Calculated properties

With r2SCAN+rVV10, we obtain for NbNi3 (P63/mmc, No. 194) a conventional cell volume of 95.39 Å³ and a number of formula units Z of 2.
With DFT (r2SCAN), we obtain for TiMoSi2 (Pmn21, No. 31) a cell volume (8 atoms) of 115.4 Å³.
With PET-OMAD-S (machine-learned potential), we obtain for GeSb2SeTe3 (Imm2, No. 44) a unit cell volume (Z = 2) of 418.2 Å³.
Calculations on RbP3 (I4/mcm, No. 140) with PET-OMAD-S (machine-learned potential) yield a volume of the unit cell of 508.3 Å³ and a number of formula units Z of 4.
Calculations on Mo2Al (Cmcm) with PET-OMat-S (machine-learned potential) yield a cell volume V of 186.9 Å³ and a number of formula units Z of 4.
With DFT (r2SCAN), we obtain for half-Heusler ScPtSb a volume of the unit cell of 256.7 Å³, a number of formula units Z of 4 and a volume per atom of 21.39 Å³.
Calculations on Sr2GaTaN4 (P4mm, No. 99) with DFT (PBEsol) yield a volume of the conventional unit cell of 119.4 Å³, a number of atoms in the cell of 8 and a volume per atom of 14.92 Å³.
Calculations on Ca2MgPd5Ga2 (P4/mbm, No. 127) with DFT (r2SCAN) yield a unit cell volume (20 atoms) of 358.8 Å³.